{"formula": "Rh3Co5", "sg": "I-4m2", "xc": "GGA-PBEsol", "volume of the unit cell [Å³]": 186.8, "number of atoms in the cell": 16}
{"formula": "NaNbO2", "sg": "P-6m2", "xc": "GGA-PBE", "unit cell volume (16 atoms) [Å³]": 186.6}
{"formula": "CuPt-ordered GaAlAs2", "xc": "PBEsol+D3(BJ)", "cell volume (hexagonal axes) [Å³]": 268.6, "number of formula units Z": 3}
{"formula": "disilicon tritelluride (Si2Te3)", "sg": "Cm", "xc": "HSE", "volume of the unit cell [Å³]": 849.0, "number of formula units Z": 4, "volume per atom [Å³]": 42.45}